Computed values

## ZrWSi in Pnma
DFT (r2SCAN) results
Fermi-level density of states: 0.36 per eV per atom

## Zn2GeAs3 in Cc, (010) surface, top layer ZnGeAs2, then ZnGeAs2
DFT (r2SCAN) results
work function φ: 5.25 eV

## beta-HfMo2O8 in C2/c, substitutional fluorine on the oxygen site (F_O), 8f site at (0.09, 0.11, 0.58)
r2SCAN with HSE06 band edges results
remark: further charges may be stable
zero-phonon line (ZPL) for hole capture at q = 0: 3.45 eV
d_FC (hole capture, initial charge state 0): 0.92 eV
average phonon energy for hole capture in charge state 0: 80 meV
lower bound to the Huang-Rhys S factor for hole capture at a centre in charge state 0: 11.6
classical hole capture barrier from the configuration coordinate diagram (initial charge 0): 1.73 eV
peak photon energy emitted if hole capture by the 0 charge state is radiative: 2.52 eV

## MnSn2Se3 in Pnma
r2SCAN+rVV10 results
energy above the ground-state hull: 96 meV atom⁻¹
crystal binding energy relative to isolated atoms: 3.62 eV atom⁻¹
theoretical density: 5.45 g/cm3
heat of formation with spin-orbit effects included: -0.525 eV atom⁻¹

## SrPbHf2S5O in Imm2
DFT (LDA) results
remark: doubtful: it includes the strain energy of another functional's geometry
energy relative to the composition-weighted average of SrPbHf2O6 and SrPbHf2S6 in their Imm2 forms: 47.87 meV atom⁻¹

## Fe3CoSi4 in P21
DFT (r2SCAN) results
G: 152 GPa
modulus of elasticity in tension: 369 GPa

## Pnma Sb2S3(100) on R-3m Bi2GeTe4(0001)
r2SCAN+rVV10 results
ideal work of separation: 0.23 J m⁻²
minimum interfacial distance: 3.58 Å
interface dipole: 0.06 eV

## Rb2Bi2(SeO3)3F2 in Cm, mobile electrons
HSE06 + SOC results
thermopower at 900 K for a doping level of 1e+18 cm⁻³: -686 μV K⁻¹
thermopower at 900 K for a doping level of 1e+19 cm⁻³: -488 μV K⁻¹
thermopower at 900 K for a doping level of 1e+20 cm⁻³: -296 μV K⁻¹
thermopower at 900 K for a doping level of 1e+21 cm⁻³: -125 μV K⁻¹

## RhPdP in Pnma
DFT (r2SCAN) results
Rh-4d N(E_F) per eV per Rh atom: 0.22
Pd-4d N(E_F) per eV per Pd atom: 0.11
P-3p N(E_F) per eV per P atom: 0.14

## La4Rh4O11 in Pm
hybrid DFT (HSE06) results
calculated energy gap: 0.48 eV

## CsLiNpO3 in Cmcm
DFT (r2SCAN) results
Np atomic magnetic moment μ(Np): 2.62 Bohr magnetons

## TlGeSbO4 in P21/m
r2SCAN+rVV10 shifted to the HSE06 gap results
zero-frequency electronic refractive index: 2.07
high-frequency dielectric constant ε_∞: 4.29
index of refraction at 589 nm: 2.15
double refraction at long wavelengths: 0.071
birefringence at 589 nm: 0.092
V_d: 19